Calculated properties

- Sn₂Rh in I4/mcm: SevenNet-0 (machine-learned potential) volume of the unit cell 244.7 Å³, number of atoms in the cell 12, volume per atom 20.39 Å³
- GaAl₃Mn₃YO₁₂ in R3̄: SevenNet-0 (machine-learned potential) (remark: not the ground state) volume of the unit cell (hexagonal axes) 584.0 Å³, number of formula units Z 3, volume per atom 9.734 Å³
- Sn₂La in Cmmm: GGA-PBEsol volume of the unit cell (Z = 4) 333.3 Å³
- Mo₂ScN₃ in C2/c: r²SCAN volume of the unit cell 500.6 Å³, number of atoms in the cell 48, volume per atom 10.43 Å³
- TaBiCa₂O₆ in P4/mmm: GGA-PBE volume of the unit cell (Z = 1) 152.4 Å³, volume per atom 15.24 Å³
- strontium pyrotantalate in Fd3̄m: r2SCAN+rVV10 volume of the unit cell (Z = 8) 1195 Å³
- MnMg₁₆Sr₇P₁₆ in Cm: r2SCANh volume of the unit cell 1825 Å³, number of atoms in the cell 80
- Cs4Pb2Cl4IBr3 in Amm2: PET-MAD-S 1.6 (machine-learned potential) volume of the unit cell 1181 Å³, number of formula units Z 2
- MgGa2Te4 in R-3m: rVV10 volume of the unit cell (hexagonal axes) 672.9 Å³, number of atoms in the cell 21
- silicon(IV) oxide in C222₁: Tersoff (force field) volume of the unit cell 376.9 Å³, number of formula units Z 8
- Ga₄IrRa in Pmma: GGA-PBEsol volume of the unit cell 257.5 Å³, number of atoms in the cell 12
- Nb₃Rb₂Br₉ in C2/m: r2SCAN+rVV10 volume of the unit cell 1679 Å³, number of formula units Z 4
- Cs₂SiTe₄ in P1̄: PBE+D3(BJ) volume of the unit cell (14 atoms) 598.5 Å³
- Ni₃CoSi₈ in P4/mmm: GFN1-xTB (tight binding) (remark: doubtful: it relaxed to a cell whose proportions differ from the given one's by over 8%) volume of the unit cell 176.0 Å³, number of formula units Z 1
- sodium monosilicide in Fm3̄m: GGA-PBEsol volume of the unit cell 193.8 Å³, number of formula units Z 4, volume per atom 24.22 Å³
- YTeH in C2/m: r2SCAN+rVV10 volume of the unit cell (12 atoms) 385.0 Å³
- GaAu₂Mg in Fm3̄m: MS1 volume of the unit cell (16 atoms) 264.7 Å³
- alpha-NaOH in Cmcm: GGA-PBE volume of the unit cell 134.8 Å³, number of atoms in the cell 12
- Pt₆NbTi in P4/mmm: WC volume of the unit cell (Z = 1) 122.0 Å³
- Zn₂Pt₄ScYSr₂ in C222: GGA-PBEsol volume of the unit cell (20 atoms) 429.3 Å³, volume per atom 21.47 Å³
- Magnéli phase V5O9 in P-1: revPBE volume of the unit cell 290.4 Å³, number of formula units Z 2
- Ca4Hf3RuO12 in P4/mmm: SevenNet-0 (machine-learned potential) volume of the unit cell (Z = 1) 268.8 Å³
- claudetite I (arsenious oxide): PBE+D3(BJ) volume of the unit cell 312.6 Å³, number of formula units Z 4
- AlMn₆CaGe₅ in Cm: r²SCAN volume of the unit cell 411.8 Å³, number of atoms in the cell 26